Simulation summary

- BaSr2ZrAl2O9 [P-3m1], (0001) in-plane biaxial strain of -1%: r2SCAN lowest optical phonon frequency at Γ (imaginary shown as negative) 108.7 cm⁻¹
- NbTeS4 [P2_1/c]: vdW-DF3-opt2 mass density 4.19 g/cm³, signed distance to the hull of all other phases (positive above) 59 meV atom⁻¹, total density of states (TDOS) at EF 0.16 per eV per atom
- Sc5ZrAu4 [P4/mmm]: r2SCAN E_f -0.68 eV atom⁻¹
- Hf5NbC5 [C2/m]: r2SCAN plasma energy 3.57 eV, rms Fermi velocity ⟨v_F²⟩^(1/2) 5.00 ×10⁵ m/s, product of electrical resistivity ρ and carrier mean free path λ 20.4 ×10⁻¹⁶ Ω m², smallest principal plasma frequency 3.43 eV, max. plasma freq. 3.83 eV, electrical resistivity times electron mean free path (ρ·λ) for transport along the best axis 18.4 ×10⁻¹⁶ Ω m²
- Rb2PbCoF6 [C2/m]: r2SCAN+U mh* (12° from a*) 5.2 m_0, effective hole mass along a direction tilted 12° from the c axis 16 m_0, b-axis hole mass mh,b 18 m_0
- PuVO3 [P2_1/c]: r2SCAN+U average volume per atom 11.8 Å3/atom
- BaPdPb3 [I4mm]: r2SCAN stiffness matrix element C44 15.70 GPa, Voigt-Reuss-Hill Poisson ratio ν_VRH 0.359, longitudinal acoustic velocity (polycrystalline average) 2.751 km s⁻¹, shear sound speed (polycrystalline) 1.290 km s⁻¹, θD from the mean sound velocity 139.1 K
- Ti2MnRu [Fm-3m]: r2SCAN+SOC Ti orbital magnetic moment (spin quantization axis along a) -0.012 Bohr magnetons, Mn orbital magnetic moment (spin quantization axis along a) 0.024 Bohr magnetons, Ru orbital magnetic moment (spin quantization axis along a) 0.013 Bohr magnetons
- Gd3Co2Ge3 [Cmcm]: r2SCAN principal EFG component Vzz at the Co site 4.94 ×10²¹ V/m², asymmetry parameter η of the Co EFG tensor 0.86, absolute value of the nuclear quadrupole coupling constant of cobalt 50.1 MHz, frequency of the uppermost Co NQR line 9.90 MHz
- Zr3Ge [P4_2/n], isolated As impurity: r2SCAN (remark: it replaces Ge; with a chemical potential of -2.42 eV for the replaced atom) impurity solution energy relative to its pure element -3.41 eV
- CaMnOSe [Cmc21]: r2SCAN absolute value of the nuclear quadrupole coupling constant of manganese 71.9 MHz, frequency of the uppermost Mn NQR line 20.9 MHz, principal EFG component Vzz at the O site 2.34 ×10²¹ V/m², asymmetry parameter η of the O EFG tensor 0.54, absolute value of the nuclear quadrupole coupling constant of oxygen 1.45 MHz, frequency of the uppermost O NQR line 0.413 MHz
- Ni3Si [I-4]: r2SCAN magnetic moment per atom 0.00 Bohr magnetons per atom
- PbMn24Si7O32F16 [Cm]: r2SCAN+U K0 113 GPa
- C16H8Br6IS12 [P-1]: r2SCAN+rVV10 plasma energy 0.77 eV, rms Fermi velocity ⟨v_F²⟩^(1/2) 1.79 ×10⁵ m/s, product of electrical resistivity ρ and carrier mean free path λ 157 ×10⁻¹⁶ Ω m², smallest principal plasma frequency 0.05 eV, max. plasma freq. 1.22 eV, electrical resistivity times electron mean free path (ρ·λ) for transport along the best axis 66.2 ×10⁻¹⁶ Ω m²
- CdHg2Zn3S6 [P3m1]: PET-MAD-S 1.6+D3(BJ) (machine-learned potential) lowest optical phonon frequency at Γ (imaginary shown as negative) 16.76 cm⁻¹, directionally averaged lattice thermal conductivity κL at 300 K 1.166 W m⁻¹ K⁻¹, κ_lat ⊥ c at 300 K 1.572 W m⁻¹ K⁻¹, lattice thermal conductivity parallel to c (300 K) 0.354 W m⁻¹ K⁻¹, average lattice thermal conductivity of the isotopically pure crystal at 300 K 1.186 W m⁻¹ K⁻¹
- CsAgCl3 [I4/mmm], holes: r2SCAN+SOC (remark: The undoped crystal's own electrons and holes change the coefficient by 10 μV/K or more up to 10²¹ per cm³ at 300 K, up to 10²¹ at 600 K and up to 10²¹ at 900 K, and the second set's often at heavier doping and lower temperature too. Those values, of which some even have their sign reversed, hang on the overlap, and on giving electrons and holes the same relaxation time. r2SCAN can close a real gap. HSE06 gives these bands no gap) thermoelectric power (TEP) at 300 K with doping of 1e+18 per cubic centimetre -9 uV/K, thermoelectric power (TEP) at 300 K with doping of 1e+19 per cubic centimetre -8 uV/K, thermoelectric power (TEP) at 300 K with doping of 1e+20 per cubic centimetre -8 uV/K, thermoelectric power (TEP) at 300 K with doping of 1e+21 per cubic centimetre 3 uV/K
- Ba4MgSb3O12 [Im-3m]: r2SCAN ε2^inter(3 eV) 0.02, ε2^inter(5 eV) 1.5
- Rb2SnAs2 [Ibam]: r2SCAN+SOC (remark: The undoped crystal's own electrons and holes change the coefficient by 10 μV/K or more up to 10¹⁸ per cm³ at 900 K, and the second set's often at heavier doping and lower temperature too. Those values hang on the gap, and on giving electrons and holes the same relaxation time. r2SCAN usually makes a gap too narrow) Seebeck tensor component Saa at 600 K without doping -673 uV/K, Seebeck tensor component Saa at 900 K without doping -325 uV/K, b-axis Seebeck coefficient αb (undoped, T = 900 K) -141 uV/K, intrinsic Seebeck coefficient along the c axis at 900 K -382 uV/K
- cubic CaTiO3 [Pm-3m]: HSE06 calculated bandgap 3.43 eV [measured: CaTiO3 (perovskite, Pnma): band gap 3.5 eV (approximate)]
- SmCuS2 [P2_1/c]: r2SCAN 44 component of the elastic stiffness tensor in Voigt notation 47.8 GPa, 55 component of the elastic stiffness tensor in Voigt notation 39.4 GPa, 66 component of the elastic stiffness tensor in Voigt notation 55.1 GPa, 15 component of the elastic stiffness tensor in Voigt notation 5.0 GPa, 25 component of the elastic stiffness tensor in Voigt notation -1.1 GPa, 35 component of the elastic stiffness tensor in Voigt notation -6.4 GPa
- Sr2InTaO6 [I4/m]: r2SCAN electron effective mass 0.70 m_0
- CsKSe [P4/nmm]: PBEsol lowest optical phonon frequency at Γ (imaginary shown as negative) 39.49 cm⁻¹, orientationally averaged electronic relative permittivity εr,∞ 3.917, directionally averaged lattice thermal conductivity κL at 300 K 0.639 W m⁻¹ K⁻¹, κ_lat ⊥ c at 300 K 0.667 W m⁻¹ K⁻¹, lattice thermal conductivity parallel to c (300 K) 0.584 W m⁻¹ K⁻¹, average lattice thermal conductivity of the isotopically pure crystal at 300 K 0.642 W m⁻¹ K⁻¹
- Ca4PdO6 [R-3c]: r2SCAN largest ωLO among the polar modes 637 cm⁻¹
- Sr2P2Se6 [P2_1/c], temp. 600 K: r2SCAN+rVV10 cubic anharmonic force as a percentage of the harmonic force at classical thermal displacements 25, percentage of the inverse lifetime of heat-carrying phonons due to four-phonon collisions 12, 100 × κC/(κP + κC) 25